Calculated properties

Formula, Space group, Method, Result
Al₄CuPdBa₂, Amm2, r²SCAN, zz component of the Pd electric-field-gradient tensor in its principal axis system 6.95 ×10²¹ V/m²; EFG asymmetry parameter η at the Pd site 0.22; Pd quadrupolar coupling magnitude 111 MHz; max. NQR freq. (Pd) 32.9 MHz; zz component of the Cu electric-field-gradient tensor in its principal axis system 2.08 ×10²¹ V/m²; EFG asymmetry parameter η at the Cu site 0.86
CaHgBr2, R-3m, r2SCAN+rVV10, zz component of the Ca electric-field-gradient tensor in its principal axis system 0.46 ×10²¹ V/m²; EFG asymmetry parameter η at the Ca site 0.00; Ca quadrupolar coupling magnitude 0.458 MHz; max. NQR freq. (Ca) 0.098 MHz; zz component of the Br electric-field-gradient tensor in its principal axis system -0.92 ×10²¹ V/m²; EFG asymmetry parameter η at the Br site 0.00